Computed values

Compound  Space group  Functional  DMFT plasma energy from the partial conductivity sum rule with a cutoff of 0.5 eV [eV]
YCo3Ni2  P6/mmm  r2SCAN+DMFT at 600 K with a fixed double counting, paramagnetic, from the conductivity under 0.5 eV  5.07